Simulation summary

Sc3AlN4 [R-3m] by DFT (PBEsol) => unit cell volume (hexagonal axes, 24 atoms) 251.4 Å³, volume per atom 10.48 Å³
Mg₂CdHgS₂Se₂ [Pmm2, No. 25] by DFT (PBEsol) => unit cell volume 203.4 Å³, number of formula units Z 1
TiV₅C₄ [C2/m, No. 12] by r2SCAN meta-GGA => unit cell volume (Z = 2) 210.0 Å³
SrV3(BO3)4 [P1] by r2SCAN+U => unit cell volume 202.6 Å³, number of formula units Z 1
B2 NiAl [Pm-3m] by DFT (PBEsol) => unit cell volume (2 atoms) 23.57 Å³
C15 ScCo₂ by optB86b-vdW => unit cell volume (24 atoms) 317.5 Å³
TaAsP [C2/m, No. 12] by DFT (PBEsol) => unit cell volume 198.1 Å³, number of atoms in the cell 12, volume per atom 16.51 Å³
Zr2TiS2Se4 [P3m1] by r2SCAN+rVV10 => unit cell volume (9 atoms) 211.9 Å³